Computed values

SrI2 in Pnma | PBE | unit cell volume: 538.6 Å³ | number of formula units Z: 4 | volume per atom: 44.88 Å³
HoNiSb in F-43m | RPBE | unit cell volume: 261.4 Å³ | number of atoms in the cell: 12 | volume per atom: 21.78 Å³
HfZrN2 in P-6m2 | PBEsol | unit cell volume: 185.1 Å³ | number of formula units Z: 4 | volume per atom: 11.57 Å³
Sn8GePb7 in P-4 | r2SCAN | unit cell volume: 597.6 Å³ | number of formula units Z: 1
SiO2 in P6422 | r2SCAN | unit cell volume: 123.0 Å³ | number of atoms in the cell: 9
NaInSTe in I212121 | PET-OMat-S (machine-learned potential) (remark: doubtful: it relaxed to a cell whose proportions differ from the given one's by over 8%) | unit cell volume: 523.5 Å³ | number of atoms in the cell: 16
Sn3GeO8 in Cmmm | SevenNet-l3i5 (machine-learned potential) | unit cell volume: 285.0 Å³ | number of formula units Z: 2 | volume per atom: 11.88 Å³
RbVF6 in Fm-3m | r2SCAN | unit cell volume (Z = 4): 776.6 Å³